First-principles data

Formula & Space group & Method & Theoretical Eg^dir [eV] \\
\hline
RuGa2 & Fddd & QSGW & 1.566 \\